DFT results

Ge(SeO<sub>3</sub>)<sub>2</sub> (space group P2<sub>1</sub>/c), v<sub>O</sub> defect, site 4e at 0.28 0.16 0.98
functional: r²SCAN with HSE06 band edges
zero phonon line (electron capture at charge +1): 3.31 eV
relaxation energy (electron capture at charge +1): 1.08 eV
mean phonon energy (electron capture at charge +1): 62 meV
classical barrier to nonradiative capture (electron capture at charge +1): 1.16 eV
emission peak if radiative (electron capture at charge +1): 2.24 eV
emission width at 300 K (electron capture at charge +1): 0.67 eV

Ag<sub>2</sub>ScInSe<sub>4</sub> (space group I-4)
functional: r²SCAN+rVV10
hole mass (in the ab plane): 3.6 m_e
hole mass (along c): 2.6 m_e